TaV2W3 (Amm2, no. 38), same cell size and shape as TaNb2W3; DFT (PBEsol); phonon-limited resistivity at 300 K: 15 μΩ cm
Ra3Am2O5Te (Pmmm); HSE06 hybrid DFT; calculated least direct gap: 2.53 eV
alpha-platinum dioxide (P63mc, no. 186), Pt vacancy defect (Vac(Pt)), chemical potentials set by the host's decomposition products; r²SCAN+rVV10 with HSE06 band edges (remark: further charges may be stable); formation energy with Fermi level at valence band top (charge 0): 4.28 eV; formation energy with Fermi level at valence band top (charge -1): 5.12 eV; formation energy with Fermi level at valence band top (charge -2): 7.53 eV; formation energy with Fermi level at valence band top (charge -3): 10.52 eV; formation energy with Fermi level at valence band top (charge -4): 13.87 eV
Hf6Si2P (P-62m, no. 189); r2SCAN meta-GGA; wavelength (dip in reflectance): 410 nm; reflectance (dip in reflectance): 41 %
Tl2NiPd3Se6 (P-3m1); r2SCAN meta-GGA; electron mass (in the ab plane): 0.35 m_e; electron mass (along c): 0.24 m_e
Ag4Au4Bi (I4/mmm, no. 139); r2SCAN meta-GGA; field gradient Vzz (Ag): 1.79 ×10²¹ V/m²; field gradient's asymmetry (Ag): 0.71; field gradient Vzz (Bi): -25.9 ×10²¹ V/m²; field gradient's asymmetry (Bi): 0.00; quadrupole coupling size (Bi): 264 MHz; highest NQR line (Bi): 44.1 MHz
TaMo4 (I4/mmm, no. 139), Nb at the Mo position (Nb(Mo)) (8-fold site), 1 out of 20; DFT-LDA (remark: doubtful: it includes the strain energy of another functional's geometry); substitution energy: -0.3 eV
AcSbO2Se (Cmcm); r2SCAN meta-GGA; volume: 20 Å³ per atom